HgBeTe₂ in I4̄2d, Al dopant on a Be site (Al_{Be}) by DFT-HSE06 => (+1/0) thermodynamic transition level above the valence band edge 1.89 eV, (+1/0) thermodynamic transition level below the conduction band edge 0.02 eV
NdBi2O4I in P4/mmm, Co on Nd's site by DD-RSH-CAM (remark: 4f levels left out) => (0/-1) thermodynamic transition level above the valence band edge 0.41 eV, (0/-1) thermodynamic transition level below the conduction band edge 2.05 eV
Er3CuSnS7 in P63, Mg on Er's site by r2SCAN with HSE06 band edges (remark: further charges may be stable; 4f levels left out) => (0/-1) thermodynamic transition level above the valence band edge 0.65 eV, (0/-1) thermodynamic transition level below the conduction band edge 1.83 eV
Ag2MgGeS4 in I-4, Ge vacancy by DFT-HSE06 => (+2/+1) thermodynamic transition level above the valence band edge 0.98 eV, (+2/+1) thermodynamic transition level below the conduction band edge 1.45 eV
zinc-blende boron arsenide, B monovacancy (V_{B}) by DFT-HSE06 => (0/-1) thermodynamic transition level above the valence band edge 0.76 eV, (0/-1) thermodynamic transition level below the conduction band edge 1.07 eV, (-1/-2) thermodynamic transition level above the valence band edge 1.13 eV, (-1/-2) thermodynamic transition level below the conduction band edge 0.70 eV, (-2/-3) thermodynamic transition level above the valence band edge 1.55 eV, (-2/-3) thermodynamic transition level below the conduction band edge 0.28 eV
ordered Hf₀.₂₅Zr₀.₇₅O₂ in I4̄2m, Zr monovacancy (V_{Zr}), site 2b at 0 0 0.5 by r2SCAN with HSE06 band edges => (+4/+3) thermodynamic transition level above the valence band edge 0.91 eV, (+4/+3) thermodynamic transition level below the conduction band edge 4.92 eV, (+1/0) thermodynamic transition level above the valence band edge 1.80 eV, (+1/0) thermodynamic transition level below the conduction band edge 4.03 eV, (0/-4) thermodynamic transition level above the valence band edge 1.83 eV, (0/-4) thermodynamic transition level below the conduction band edge 4.00 eV
BaAg₂MgV₂O₈ in P3̄, interstitial H (Hᵢ) by DFT-HSE06 => (+1/0) thermodynamic transition level above the valence band edge 2.58 eV, (+1/0) thermodynamic transition level below the conduction band edge 1.84 eV
K₃B₆O₁₀Br in R3m, Be dopant on a B site (Be_{B}), site 9b at 0.25 0.75 0.34 by DD-RSH-CAM (remark: further charges may be stable) => (0/-1) thermodynamic transition level above the valence band edge 2.06 eV, (0/-1) thermodynamic transition level below the conduction band edge 6.78 eV
majindeite (Mg₂Mo₃O₈), Mo-on-Mg antisite defect (Mo_{Mg}), site 2b at 1/3 2/3 0.39 by r2SCAN with HSE06 band edges (remark: further charges may be stable) => (+3/+2) thermodynamic transition level above the valence band edge 0.42 eV, (+3/+2) thermodynamic transition level below the conduction band edge 1.48 eV, (+2/+1) thermodynamic transition level above the valence band edge 0.70 eV, (+2/+1) thermodynamic transition level below the conduction band edge 1.20 eV, (+1/0) thermodynamic transition level above the valence band edge 1.77 eV, (+1/0) thermodynamic transition level below the conduction band edge 0.13 eV
chalcopyrite GaAs₀.₅P₀.₅, P-on-Ga antisite defect (P_{Ga}) by DD-RSH-CAM => (+2/+1) thermodynamic transition level above the valence band edge 0.91 eV, (+2/+1) thermodynamic transition level below the conduction band edge 1.22 eV, (+1/0) thermodynamic transition level above the valence band edge 1.09 eV, (+1/0) thermodynamic transition level below the conduction band edge 1.04 eV, (0/-1) thermodynamic transition level above the valence band edge 1.82 eV, (0/-1) thermodynamic transition level below the conduction band edge 0.31 eV
A-type lanthanum oxide, N–vacancy defect pair (N_{O}–V_{O}) by PBE0 (remark: a level of N_O–v_O may be missing) => (+4/+2) thermodynamic transition level above the valence band edge 2.15 eV, (+2/+1) thermodynamic transition level above the valence band edge 2.37 eV, (+1/0) thermodynamic transition level above the valence band edge 4.19 eV, (0/-1) thermodynamic transition level above the valence band edge 4.70 eV, (-1/-2) thermodynamic transition level above the valence band edge 5.55 eV
BiSc(BO3)2 in R-3, Bi vacancy by r2SCAN with HSE06 band edges => (-2/-3) thermodynamic transition level above the valence band edge 1.31 eV, (-2/-3) thermodynamic transition level below the conduction band edge 3.82 eV
SnB₂O₃F₂ in P31m, Be dopant on a B site (Be_{B}) by r2SCAN+rVV10 with HSE06 band edges (remark: further charges may be stable) => (0/-1) thermodynamic transition level above the valence band edge 1.40 eV, (0/-1) thermodynamic transition level below the conduction band edge 4.41 eV
BiMg₂O₂(PO₄) in Pnma, Al dopant on a Mg site (Al_{Mg}), site 4c at 0.4 0.25 0.19 by r2SCAN with HSE06 band edges (remark: further charges may be stable) => (+1/0) thermodynamic transition level above the valence band edge 3.90 eV, (+1/0) thermodynamic transition level below the conduction band edge 1.18 eV
Cs₃Al₂Sb₃ in P2₁/m, Sn dopant on a Sb site (Sn_{Sb}), site 2e at 0.32 0.25 0.46 by r2SCAN+rVV10 with HSE06 band edges => (+1/0) thermodynamic transition level above the valence band edge 0.36 eV, (+1/0) thermodynamic transition level below the conduction band edge 0.90 eV, (0/-1) thermodynamic transition level above the valence band edge 0.50 eV, (0/-1) thermodynamic transition level below the conduction band edge 0.76 eV
epsilon-molybdenum trioxide, O monovacancy (V_{O}), site 2e at 0.6 0.25 0.18 by DFT-HSE06 (remark: further charges may be stable) => (+2/+1) thermodynamic transition level above the valence band edge 2.25 eV, (+2/+1) thermodynamic transition level below the conduction band edge 1.29 eV, (+1/0) thermodynamic transition level above the valence band edge 2.62 eV, (+1/0) thermodynamic transition level below the conduction band edge 0.92 eV